Calculations on La6ZnAl5 (space group Cmmm, No. 65) with r²SCAN yield a width of the hyperbolic frequency range of 0.00 eV and a mean interband ε″ (800–2500 nm) of 31.

Calculations on ScPd2Al (space group P4/mmm, No. 123) with r²SCAN yield a formation energy from the elements of -0.9 eV atom⁻¹.

With r²SCAN, we obtain for a disordered solid solution of (In0.896Ga0.104)2O3 (space group R-3c, No. 167) a mean nearest-neighbour In–O distance of 2.19 Å and a mean nearest-neighbour Ga–O distance of 2.06 Å.

With evGW@r2SCAN, we obtain for GeSiO4 (space group I41md) (-1% uniaxial strain along [110]) a theoretical lowest direct bandgap of 6.763 eV.

Calculations on Na3Li3Fe3(PO4)4 (space group I2_13, No. 199) with r2SCAN+U (remark: the magnetic order is undecided) yield a maximum local moment m_max of 3.36 Bohr magnetons, a saturation magnetic polarisation J_s of 0.00 T and an energetic preference for ferromagnetism over the lowest-lying alternative ordering of -1 meV per magnetic atom.

With HSE, we obtain for a neutral silicon monovacancy (V_Si) in LaCo2SiP (space group I4mm, No. 107) (25-atom host supercell) a D(E) averaged from about 0.4 eV below to about 0.4 eV above E_F of 0.322 states/eV per atom, an electron spin polarization in an energy window around E_F of 1.74 %, a net magnetic moment of the simulation cell (spin only) of 12.04 Bohr magnetons and a max. atomic spin moment m_s of 1.527 Bohr magnetons.

Calculations on KAuGa (space group Pnma, No. 62) with r²SCAN yield a B_0 of 38 GPa.

Calculations on Ca2Rh4Sn3Sb (space group P-4m2, No. 115) with r²SCAN yield a N(E_F) including spin-orbit coupling of 0.46 per eV per atom.

With r²SCAN, we obtain for Ca2LaPd4Ga2 (space group C2/m, No. 12) an unscreened Drude plasma energy of 3.98 eV, a minimum principal-axis bare plasma energy ħω_p,min of 2.91 eV, an energy of the lowest plasmon mode of 11.26 eV, a −ε_1/ε_2 at 633 nm of 0.67, an α_s (opaque sample) of 38 % and a T_vis of a 10 nm film of 43 %.

With r²SCAN, we obtain for Ca2TaIr4Ge3 (space group P-4m2, No. 115) a theoretical band gap E_g of 0.0 eV.

With r2SCAN+D3(BJ), we obtain for Al4TeSe3At4 (space group P1) a ρ of 5.175 g cm⁻³, a mean nearest-neighbour distance of 2.511 Å, an a-axis length of 7.935 Å, a lattice constant b of 8.011 Å, a lattice constant c of 8.351 Å and a mean nearest-neighbour (NN) distance of selenium for a coordination number of 3 of 2.463 Å.

Calculations on K2Sb4O11 (space group C2/m, No. 12) with r²SCAN yield a K RMS displacement per axis at 298 K of 0.236 Å, a Sb RMS displacement per axis at 298 K of 0.068 Å and an O RMS displacement per axis at 298 K of 0.093 Å.

Calculations on p-type conduction in Sr3Ca3As4P2 (space group P-62m, No. 189) with r2SCAN with spin–orbit coupling (remark: The undoped crystal's own electrons and holes change the coefficient by 10 μV/K or more up to 10¹⁹ per cm³ at 600 K and up to 10²⁰ at 900 K, and the second set's often at heavier doping and lower temperature too. Those values, of which some even have their sign reversed, hang on the gap, and on giving electrons and holes the same relaxation time. r2SCAN usually makes a gap too narrow. HSE06 gives these bands a gap of 0.65 eV) yield a S (900 K, doping 1e+18 cm⁻³) of -162 μV K⁻¹, a S (900 K, doping 1e+19 cm⁻³) of 4 μV K⁻¹, a S (900 K, doping 1e+20 cm⁻³) of 212 μV K⁻¹ and a S (900 K, doping 1e+21 cm⁻³) of 81 μV K⁻¹.

Calculations on Li3NbO4(10-1) surface (space group P2/c, No. 13) (top layer Li3NbO4, then Li3NbO4) with r²SCAN yield a shift of the outer Nb atoms toward the vacuum, relative to the slab midplane of -0.06 Å.

Calculations on Cd4Te3S(010) surface (space group Pmm2, No. 25) (top layer CdTe, then CdTe and CdTe, from the bulk band edges) with HSE yield a surface EA of 4.3 eV.

Calculations on Mg2GaVN4 (space group Pmn2_1, No. 31) with r2SCAN shifted to the HSE06 gap yield a direct absorption onset at α = 1 μm⁻¹ of 3.82 eV, a theoretical E_onset − E_g of 0.19 eV, a direct absorption onset at α = 10 μm⁻¹ of 4.11 eV, an absorption coefficient at 589 nm from direct transitions of 0.00 per μm and an ideal solar conversion efficiency of a 0.5 micron thick PV cell without phonon-assisted absorption of 0.3 %.

With r²SCAN, we obtain for Ti6IrSn (space group Amm2, No. 38) a formation energy from the elements of -0.4 eV atom⁻¹.

Calculations on NbP2 (space group C2/m, No. 12) with r²SCAN yield a softest optical mode frequency at q = 0 (negative if unstable) of 173.8 cm⁻¹.

Calculations on InI2 (space group Pnna, No. 52) with r2SCAN and r2SCAN+rVV10 yield a maximum polar LO phonon wavenumber of 198 cm⁻¹.

Calculations on BaAlSi4O3N5 (space group Cmc21) with r²SCAN yield a modulus of rigidity (G) of 81.8 GPa, a Young's modulus of 207 GPa, a Poisson's ratio ν of 0.27, a ρ of 3.62 g cm⁻³, a bulk modulus B of 147 GPa and an A_U of 0.57.

Calculations on Ba6CuN2 (space group C2/m) with r2SCAN+rVV10 yield a magnitude of the N quadrupole coupling constant of 0.548 MHz and a maximum nitrogen nuclear quadrupole resonance (NQR) frequency of 0.506 MHz.

With HSE, we obtain for YAgSnTe3 (space group P2_1/m, No. 11) a theoretical band gap E_g of 1.3 eV.

Calculations on C34H32N4O8Zn2 (space group P-1, No. 2) with r2SCAN+rVV10 yield a cell volume per atom of 9 Å3/atom.

Calculations on PtS (space group P4_2/m, No. 84) (under uniaxial strain of -1.5% in the [110] direction) with HSE yield a theoretical band gap E_g of 1.2 eV. Experimentally, unstrained PtS (P42/mmc) has an optical gap of 0.8 eV (298 K).